Within r²SCAN shifted to the HSE06 gap, NaLi2VS4 [I-42m] is found to have a computed onset above band gap of 0.29 eV, an onset of direct absorption at 10 per μm of 2.79 eV, a direct absorption at 589 nm of 0.00 per μm and an efficiency of an ideal solar cell 0.5 μm thick by direct absorption of 7.7 %.

Within r²SCAN shifted to the HSE06 gap, trigonal Eu2H3Cl [No. 164] is found to have a computed onset above band gap of 0.37 eV, an onset of direct absorption at 10 per μm of 2.24 eV, a direct absorption at 589 nm of 7.8 per μm and an efficiency of an ideal solar cell 0.5 μm thick by direct absorption of 21.4 %.

monoclinic K2WBr4Cl2 [No. 12] was studied in r²SCAN+U+rVV10 shifted to the HSE06 gap, where its computed onset above band gap equals 0.29 eV, its onset of direct absorption at 10 per μm equals 3.42 eV, its direct absorption at 589 nm equals 0.11 per μm and its efficiency of an ideal solar cell 0.5 μm thick by direct absorption equals 13.3 %.

Within r²SCAN+U+rVV10 shifted to the HSE06 gap, monoclinic FePdCl6 [No. 15] is found to have a computed onset above band gap of 0.04 eV, an onset of direct absorption at 10 per μm of 2.90 eV, a direct absorption at 589 nm of 1.6 per μm and an efficiency of an ideal solar cell 0.5 μm thick by direct absorption of 18.4 %.

orthorhombic Ag2CdSiTe2Se2 [No. 42] was studied in r²SCAN+rVV10 shifted to the HSE06 gap, where its computed onset above band gap equals 0.37 eV, its onset of direct absorption at 10 per μm equals 2.51 eV, its direct absorption at 589 nm equals 7.4 per μm and its efficiency of an ideal solar cell 0.5 μm thick by direct absorption equals 22.8 %.

orthorhombic RbEr2Cu3Se5 [No. 63] was studied in r²SCAN shifted to the HSE06 gap (remark: 4f levels left out), where its computed onset above band gap equals 0.38 eV, its onset of direct absorption at 10 per μm equals 2.83 eV, its direct absorption at 589 nm equals 0.00 per μm and its efficiency of an ideal solar cell 0.5 μm thick by direct absorption equals 11.9 %.

Within r²SCAN+rVV10 shifted to the HSE06 gap, monoclinic Cs2ThSnTe4 [No. 10] is found to have a computed onset above band gap of 0.74 eV, an onset of direct absorption at 10 per μm of 2.35 eV, a direct absorption at 589 nm of 1.2 per μm and an efficiency of an ideal solar cell 0.5 μm thick by direct absorption of 13.6 %.

triclinic MnV(PO4)2F2 [No. 2] was studied in r²SCAN+U shifted to the HSE06 gap, where its computed onset above band gap equals 0.05 eV, its onset of direct absorption at 10 per μm equals 2.88 eV, its direct absorption at 589 nm equals 0.00 per μm and its efficiency of an ideal solar cell 0.5 μm thick by direct absorption equals 10.6 %.

hexagonal Rb3OI [No. 194] was studied in r²SCAN+rVV10 shifted to the HSE06 gap, where its computed onset above band gap equals 0.09 eV, its onset of direct absorption at 10 per μm equals 4.30 eV, its direct absorption at 589 nm equals 1.9 per μm and its efficiency of an ideal solar cell 0.5 μm thick by direct absorption equals 20.6 %.

Within r²SCAN shifted to the HSE06 gap, hexagonal Ca3Si4 [No. 176] is found to have a computed onset above band gap of 0.13 eV, an onset of direct absorption at 10 per μm of 1.17 eV, a direct absorption at 589 nm of 51 per μm and an efficiency of an ideal solar cell 0.5 μm thick by direct absorption of 21.3 %.

orthorhombic LiO2 (lithium superoxide) [No. 61] was studied in r²SCAN shifted to the HSE06 gap, where its computed onset above band gap equals 0.17 eV, its onset of direct absorption at 10 per μm equals 2.52 eV, its direct absorption at 589 nm equals 0.00 per μm and its efficiency of an ideal solar cell 0.5 μm thick by direct absorption equals 14.9 %.

SrRhCuH6 [P312] was studied in r²SCAN shifted to the HSE06 gap, where its computed onset above band gap equals 1.15 eV, its onset of direct absorption at 10 per μm equals 2.45 eV, its direct absorption at 589 nm equals 0.00 per μm and its efficiency of an ideal solar cell 0.5 μm thick by direct absorption equals 6.7 %.

monoclinic Tl2ZrI4Cl2 [No. 12] was studied in r²SCAN+rVV10 shifted to the HSE06 gap, where its computed onset above band gap equals 0.33 eV, its onset of direct absorption at 10 per μm equals 3.07 eV, its direct absorption at 589 nm equals 0.00 per μm and its efficiency of an ideal solar cell 0.5 μm thick by direct absorption equals 7.0 %.

Within r²SCAN+rVV10 shifted to the HSE06 gap, Rb2PbPuS4 [P2/m] is found to have a computed onset above band gap of 0.35 eV, an onset of direct absorption at 10 per μm of 1.82 eV, a direct absorption at 589 nm of 4.6 per μm and an efficiency of an ideal solar cell 0.5 μm thick by direct absorption of 22.6 %.

Within r²SCAN shifted to the HSE06 gap with spin–orbit coupling, rhombohedral LiBiSeS [No. 160] is found to have a computed onset above band gap of 0.12 eV, an onset of direct absorption at 10 per μm of 1.92 eV, a direct absorption at 589 nm of 18 per μm and an efficiency of an ideal solar cell 0.5 μm thick by direct absorption of 28.8 %.

Within r²SCAN shifted to the HSE06 gap, La2V2N5 [P1] is found to have a computed onset above band gap of 0.00 eV, an onset of direct absorption at 10 per μm of 1.62 eV, a direct absorption at 589 nm of 21 per μm and an efficiency of an ideal solar cell 0.5 μm thick by direct absorption of 32.1 %.

rhombohedral Li4TmY3Se8 [No. 166] was studied in r²SCAN shifted to the HSE06 gap (remark: 4f levels left out), where its computed onset above band gap equals 1.15 eV, its onset of direct absorption at 10 per μm equals 3.60 eV, its direct absorption at 589 nm equals 0.00 per μm and its efficiency of an ideal solar cell 0.5 μm thick by direct absorption equals 0.9 %.

rhombohedral PrH2Br [No. 166] was studied in r²SCAN+rVV10 shifted to the HSE06 gap (remark: 4f levels left out), where its computed onset above band gap equals 0.20 eV, its onset of direct absorption at 10 per μm equals 2.74 eV, its direct absorption at 589 nm equals 0.00 per μm and its efficiency of an ideal solar cell 0.5 μm thick by direct absorption equals 7.5 %.

Ag5(PO4)Te [P4/nmm] was studied in r²SCAN shifted to the HSE06 gap, where its computed onset above band gap equals 0.40 eV, its onset of direct absorption at 10 per μm equals 2.81 eV, its direct absorption at 589 nm equals 2.5 per μm and its efficiency of an ideal solar cell 0.5 μm thick by direct absorption equals 18.7 %.

monoclinic NdHoCl3 [No. 12] was studied in r²SCAN+rVV10 shifted to the HSE06 gap (remark: 4f levels left out), where its computed onset above band gap equals 0.13 eV, its onset of direct absorption at 10 per μm equals 1.42 eV, its direct absorption at 589 nm equals 36 per μm and its efficiency of an ideal solar cell 0.5 μm thick by direct absorption equals 28.6 %.

VN3S2Cl2 [P-1] was studied in r²SCAN+rVV10 shifted to the HSE06 gap, where its computed onset above band gap equals 0.07 eV, its onset of direct absorption at 10 per μm equals 3.18 eV, its direct absorption at 589 nm equals 9.4 per μm and its efficiency of an ideal solar cell 0.5 μm thick by direct absorption equals 25.2 %.

monoclinic Na3Ho2ScSe6 [No. 12] was studied in r²SCAN+rVV10 shifted to the HSE06 gap (remark: 4f levels left out), where its computed onset above band gap equals 0.83 eV, its onset of direct absorption at 10 per μm equals 3.41 eV, its direct absorption at 589 nm equals 0.00 per μm and its efficiency of an ideal solar cell 0.5 μm thick by direct absorption equals 1.7 %.

triclinic Ba4YFe3O12 [No. 2] was studied in r²SCAN+U shifted to the HSE06 gap, where its computed onset above band gap equals 0.02 eV, its onset of direct absorption at 10 per μm equals 2.54 eV, its direct absorption at 589 nm equals 2.5 per μm and its efficiency of an ideal solar cell 0.5 μm thick by direct absorption equals 26.0 %.

Bi2O2S [P-3m1] was studied in r²SCAN shifted to the HSE06 gap with spin–orbit coupling, where its computed onset above band gap equals 0.25 eV, its onset of direct absorption at 10 per μm equals 2.59 eV, its direct absorption at 589 nm equals 0.84 per μm and its efficiency of an ideal solar cell 0.5 μm thick by direct absorption equals 17.1 %.